AlGa2P3 [I-4m2] | PBEsol (remark: doubtful) | average electron effective mass: 0.35 mₑ
BAlN2 [R-3m] | PBE | average electron effective mass: 0.46 mₑ
3C-silicon carbide [F-43m], +4.5% biaxial strain in the (110) plane | PBE | average electron effective mass: 0.30 mₑ [observed: unstrained SiC (zincblende, F-43m): electron mass = 0.31 m_e]
zinc-blende ZnS, -1.5% biaxial strain in the (001) plane | r2SCAN | average electron effective mass: 0.20 mₑ [observed: unstrained ZnS (cubic, F-43m): electron mass = 0.34 m_e]
KLiTe [P4/nmm], at 4 GPa | LDA (remark: doubtful) | average electron effective mass: 0.24 mₑ
Mg4SSeTe2 [I4/mmm] | PBE | average electron effective mass: 0.26 mₑ
ordered Sn0.5Si0.5O2 [Cmmm] | r2SCAN | average electron effective mass: 0.31 mₑ
ScInGaN3 [P3m1] | PBEsol | average electron effective mass: 0.37 mₑ